First-principles data

Within r2SCAN, Y10NiAl3 in P63/mmc is found to have a bulk modulus (K) of 54.1 GPa. Within r2SCAN, orthorhombic SrCaGaGe in Amm2, #38 is found to have a single-crystal elastic constant C44 of 26.8 GPa, a single-crystal elastic constant C55 of 32.6 GPa and a single-crystal elastic constant C66 of 43.1 GPa. Within r2SCAN+rVV10, tetragonal digallium pentatelluride (Ga2Te5) in I4/m, #87 (at a temperature of 300 K) is found to have a median phonon mean free path for heat conduction of 55 nm, a median heat-carrier speed of 1.6 km/s and a median phonon lifetime (heat-carrying modes) of 33 ps. Within r2SCAN, tetragonal Co2CuGe in I4/mmm, #139 is found to have a real part of the relative permittivity at 633 nm of -1.9 and an imaginary relative permittivity (2nk) at 633 nm of 20. orthorhombic Mg2NiIrGe2 in Ibam, #72 was studied in r2SCAN, where its free-carrier plasma frequency equals 3.50 eV, its √⟨v_F²⟩ equals 3.97 ×10⁵ m/s, its ρ_0λ product equals 18.0 ×10⁻¹⁶ Ω m², its minimum plasma frequency equals 3.01 eV, its ω_p,max equals 3.80 eV and its electrical resistivity times electron mean free path (ρ·λ) for transport along the best axis equals 14.6 ×10⁻¹⁶ Ω m². MgGeO3 in P21/m was studied in HSE06+D3, where its d_min(Ge–first shell) equals 1.716 Å and its distance from germanium to the furthest atom in its first coordination sphere equals 1.775 Å. monoclinic CaPb3Ge2O8 in C2, #5 (ε = +1% along [010], all other strain components zero) was studied in HSE06 (remark: doubtful), where its electron effective mass m* equals 1.21 m_e. cubic NaLiBaSn in F-43m, #216 was studied in HSE06, where its calculated band gap including spin-orbit coupling equals 0.00 eV. Within r2SCAN, NiPtAs4 in P21/c is found to have a bulk modulus B of 136 GPa. monoclinic RbGdP4O12 in P21/c, #14 was studied in r2SCAN, where its single-crystal elastic constant C46 equals -16.1 GPa. Within r2SCAN and HSE06, rhombohedral LiCa3RuO6 in R-3c, #167 is found to have a band center of the strongest IR absorption of 237 cm^-1, an integrated intensity of the strongest infrared absorption band of 1913 km/mol, a total IR intensity of 10394 km/mol and a largest ω_LO among the polar modes of 736 cm^-1. tetragonal Rh5In4Sn in P4/mmm, #123 was studied in r2SCAN, where its free-carrier plasma frequency equals 5.04 eV, its √⟨v_F²⟩ equals 6.54 ×10⁵ m/s, its ρ_0λ product equals 14.1 ×10⁻¹⁶ Ω m², its minimum plasma frequency equals 4.46 eV, its ω_p,max equals 6.03 eV and its electrical resistivity times electron mean free path (ρ·λ) for transport along the best axis equals 10.3 ×10⁻¹⁶ Ω m².